Ge4ScTa in Amm2 by r²SCAN -> unit-cell volume (Z = 2) 207.8 Å³
Sb4Ta3 in P63/m by r²SCAN+rVV10 -> unit cell volume 358.1 Å³, number of formula units Z 2, volume per atom 25.58 Å³